Compound & Space group & Theory & Powder SHG coefficient [pm/V] & d_max for E(2ω) ∥ E(ω) [pm/V] & n & Miller's delta [pm/V] \\
\hline
ordered Ga₀.₇₅Al₀.₂₅Sb & P4̄3m & r2SCAN meta-GGA & 195 & 267 & 3.694 & 0.097 \\